Simulation summary

Q: What does the RPA on a reaction (on r2SCAN's orbitals) give for SrInI3 [Cmcm, No. 63]?
A: The energy to give off solid I by the RPA is 1.06 eV per I atom.